First-principles data

crystal & symmetry & theory & result & experiment \\
\hline
C2H2AgClN2S2 & P2_12_12_1 & r²SCAN+rVV10 & rigidity modulus 7.8 GPa; modulus of elasticity in tension 20.8 GPa; Poisson ratio 0.34; ρ 2.90 g/cm³; incompressibility K 19.1 GPa; universal anisotropy factor AU 7.7 & - \\
MoPd4Ag & Pmmm & r²SCAN & rigidity modulus 72.7 GPa; modulus of elasticity in tension 193 GPa; Poisson ratio 0.33; ρ 11.4 g/cm³; incompressibility K 184 GPa; universal anisotropy factor AU 0.85 & - \\
SrNiAl2 & Cmcm & r²SCAN & rigidity modulus 40 GPa; modulus of elasticity in tension 99 GPa & - \\
Hf5Ru6Ga2 & I4/mmm & r²SCAN & rigidity modulus 112 GPa; modulus of elasticity in tension 284 GPa & - \\
Rh7Sn & Fm-3m & r²SCAN & rigidity modulus 128 GPa; modulus of elasticity in tension 327 GPa; Poisson ratio 0.28; ρ 12.1 g/cm³; incompressibility K 252 GPa; universal anisotropy factor AU 0.47 & - \\
La2RhZn16 & R3m & r²SCAN & rigidity modulus 45.0 GPa; modulus of elasticity in tension 116 GPa; Poisson ratio 0.29; ρ 7.69 g/cm³; incompressibility K 90.0 GPa; universal anisotropy factor AU 0.03 & - \\
SrPt3Zn2 & P6/mmm & r²SCAN & rigidity modulus 64.8 GPa; modulus of elasticity in tension 168 GPa; Poisson ratio 0.29; ρ 12.3 g/cm³; incompressibility K 134 GPa; universal anisotropy factor AU 0.04 & - \\
Na3MoN3 & Cmc2_1 & r²SCAN & rigidity modulus 31 GPa; modulus of elasticity in tension 79 GPa & - \\
ordered LaSb0.8As0.2 & I4/mmm & r²SCAN+rVV10 & rigidity modulus 35.0 GPa; modulus of elasticity in tension 87.8 GPa; Poisson ratio 0.25; ρ 6.18 g/cm³; incompressibility K 59.2 GPa; universal anisotropy factor AU 1.3 & - \\
Sc4V23NiGe24 & C2 & PBEsol & rigidity modulus 106 GPa; modulus of elasticity in tension 259 GPa & - \\
Pb2PtO4 & Pbam & r²SCAN & rigidity modulus 18.0 GPa; modulus of elasticity in tension 48.4 GPa; Poisson ratio 0.34; ρ 9.67 g/cm³; incompressibility K 35.5 GPa; universal anisotropy factor AU 10 & - \\
Sc2Zr3In3 & Pmmm & r²SCAN & rigidity modulus 35.0 GPa; modulus of elasticity in tension 92.2 GPa; Poisson ratio 0.32; ρ 6.57 g/cm³; incompressibility K 83.5 GPa; universal anisotropy factor AU 3.8 & - \\
NiPd3Cu4 & P4/mmm & r²SCAN & rigidity modulus 53.8 GPa; modulus of elasticity in tension 147 GPa; Poisson ratio 0.36; ρ 10.3 g/cm³; incompressibility K 176 GPa; universal anisotropy factor AU 5.3 & - \\
Ag3Ni2O6 & P6_3/mcm & r²SCAN & rigidity modulus 35 GPa; modulus of elasticity in tension 97 GPa & - \\
TaIr12In3B2 & R3m & r²SCAN & rigidity modulus 133 GPa; modulus of elasticity in tension 345 GPa & - \\
Ti2NbS6 & C2/m & r²SCAN+rVV10 & rigidity modulus 22.2 GPa; modulus of elasticity in tension 56.8 GPa; Poisson ratio 0.28; ρ 3.54 g/cm³; incompressibility K 33.7 GPa; universal anisotropy factor AU 13 & - \\
BaIrSbO6 & P312 & r²SCAN & rigidity modulus 38.0 GPa; modulus of elasticity in tension 101 GPa; Poisson ratio 0.32; ρ 6.47 g/cm³; incompressibility K 87.2 GPa; universal anisotropy factor AU 1.3 & - \\
Y6PdZn5 & Immm & r²SCAN & rigidity modulus 36.3 GPa; modulus of elasticity in tension 92.8 GPa; Poisson ratio 0.28; ρ 5.98 g/cm³; incompressibility K 69.8 GPa; universal anisotropy factor AU 0.27 & - \\
Y5CS4 & I4/mmm & r²SCAN & rigidity modulus 62.7 GPa; modulus of elasticity in tension 155 GPa; Poisson ratio 0.24; ρ 4.76 g/cm³; incompressibility K 97.6 GPa; universal anisotropy factor AU 0.70 & - \\
Ca5(PO4)3F & P6_3/m & r²SCAN & rigidity modulus 44.7 GPa; modulus of elasticity in tension 116 GPa; Poisson ratio 0.30; ρ 3.21 g/cm³; incompressibility K 93.6 GPa; universal anisotropy factor AU 0.22 & shear modulus 46.6 GPa (fluorapatite, isotropic polycrystalline average), Young's modulus 120 GPa (apatite, powder, natural mineral, isotropic compact, extrapolated from high pressure to full density, ultrasonic wave propagation), Poisson's ratio 0.27 (fluorapatite, isotropic polycrystalline average), density 3.2007 g/cm³ (fluorapatite, hexagonal, X-ray), bulk modulus 94 GPa (apatite, powder, natural mineral, isotropic compact, extrapolated from high pressure to full density, ultrasonic wave propagation) \\
Hf6TaN7 & R-3 & r²SCAN & rigidity modulus 158 GPa; modulus of elasticity in tension 401 GPa & - \\
TlScS2 & P6_3/mmc & r²SCAN & rigidity modulus 31 GPa; modulus of elasticity in tension 79 GPa & - \\
CaRhCu & Pnma & r²SCAN & rigidity modulus 28 GPa; modulus of elasticity in tension 75 GPa & - \\
Ca4Cu2Zn3 & C2/m & r²SCAN & rigidity modulus 18.3 GPa; modulus of elasticity in tension 47.2 GPa; Poisson ratio 0.29; ρ 3.81 g/cm³; incompressibility K 37.7 GPa; universal anisotropy factor AU 1.3 & - \\